{"formula": "amorphous Si85Sr15 oxide", "xc": "r2SCAN+rVV10", "remark": "a learned potential made the glass", "gravimetric density [g/cm3]": 2.667, "Young's modulus E [GPa]": 63.145, "average cation coordination number": 4.387, "mean bond length [Å]": 1.848, "energy of formation from the elements [eV atom⁻¹]": -3.037}
{"formula": "Ga3InTe3Se", "sg": "#8", "xc": "HSE06+D3(BJ)", "computed energy gap [eV]": 1.0}
{"formula": "RbBrF2", "sg": "P63/mmc", "case": "-2% biaxial strain in the (0001) plane", "xc": "LDA", "remark": "without LO-TO splitting", "maximum zone-center phonon frequency (no LO-TO splitting) [cm-1]": 528}
{"formula": "C14H12N2O", "sg": "#2", "xc": "r2SCAN+rVV10", "energy above the hull (EAH) [meV atom⁻¹]": 208, "cohesive energy [eV atom⁻¹]": 5.17, "volumetric mass density [g/cm3]": 1.42}